We ran SOGGA on orthorhombic ScTiFe<sub>2</sub>Re<sub>2</sub> in Imm2, No. 44 (remark: another spin order may be lower) and found that its net magnetic moment is 2.68 μB/formula unit.

When tetragonal Cr<sub>2</sub>MnP in I-42m, No. 121 is calculated with PBE, the total magnetic moment is 1.35 μB/formula unit.

When Bi3NbO5 in P21/c is calculated with r²SCAN+rVV10, the total spin moment is 0.00 μB/formula unit.

When monoclinic Co<sub>3</sub>AuO<sub>6</sub> in P2/m, No. 10 is calculated with r²SCAN+U, the net moment per formula unit is 0.00 μB.

When tetragonal La<sub>2</sub>ScFeO<sub>6</sub> in P4/mmm, No. 123 is calculated with r2SCAN (remark: another spin order may be lower), the net moment per formula unit is 4.3 μB.

When La2Pt in P21/c is calculated with r2SCAN, the total magnetic moment is 0.00 μB/formula unit.

We ran HSEsol on monoclinic HfIBr in P2<sub>1</sub>/m, No. 11 and found that its total magnetic moment per formula unit is 0.00 Bohr magnetons.

We ran r2SCAN on trigonal Hf<sub>6</sub>CN<sub>2</sub> in P-31m, No. 162 and found that its total magnetic moment is 0.00 μB per formula unit.

When rhombohedral Mn<sub>4</sub>STe<sub>3</sub> in R3m, No. 160 is calculated with PBEsol (remark: not the ground state), the net magnetic moment is 18.91 μB/formula unit.

We ran r2SCAN on tetragonal K<sub>2</sub>NaFeO<sub>2</sub> in P4/nmm, No. 129 and found that its total magnetic moment is 0.00 μB per formula unit.

When Na3Mn2BiO6 in C2/m is calculated with PBEsol+U, the M<sub>tot</sub> is 0.00 μB per formula unit.

When tetragonal BaRu<sub>2</sub>SnO<sub>6</sub> in P4/mmm, No. 123 is calculated with TASK (remark: another spin order may be lower), the magnetic moment per formula unit is 4.64 μB.

We ran r²SCAN+rVV10 on Bi3IBr in C2/m and found that its net magnetic moment is 0.00 μB/formula unit.

We ran OFR2 on fct CoPt and found that its total magnetic moment per formula unit is 2.25 Bohr magnetons.

When hexagonal Y<sub>4</sub>Cu<sub>3</sub>Ga<sub>2</sub>Ge<sub>3</sub> in P-6m2, No. 187 is calculated with PBE, the net magnetic moment is 0.00 μB/formula unit.

We ran r2SCAN on Be24C9N4 in P-3m1 and found that its net moment per formula unit is 0.00 μB.

When inverse spinel magnesium indium sulfide in Imma, No. 74 is calculated with r²SCAN+rVV10, the total magnetic moment per formula unit is 0.00 Bohr magnetons.

We ran optB86b-vdW on orthorhombic BaZnAl in Cmcm, No. 63 and found that its total spin moment per formula unit is 0.00 μB.

We ran r²SCANh on tetragonal In<sub>2</sub>SiTe in I-42d, No. 122 and found that its magnetic moment per formula unit is 0.00 μB.

We ran r2SCAN on rhombohedral Li<sub>8</sub>Ti<sub>12</sub>B<sub>32</sub>Br in R-3m, No. 166 and found that its magnetic moment is 0.00 μB per formula unit.

We ran r2SCAN on tetragonal dysprosium disulfide in P4/nmm, No. 129 (remark: 4f moments left out) and found that its magnetic moment is 0.00 μB/formula unit.

We ran HSE06 on rhombohedral KGdTe<sub>2</sub> in R-3m, No. 166 (remark: other calculations of this phase find no net moment) and found that its net magnetic moment is 7.0 μB/formula unit.

When ilmenite-type manganese metagermanate is calculated with HSE06, the magnetic moment per formula unit is 0.00 μB.

When monoclinic TaNbSi<sub>2</sub>N<sub>6</sub> in P2<sub>1</sub>/c, No. 14 is calculated with r2SCAN, the total spin moment is 0.00 μB/formula unit.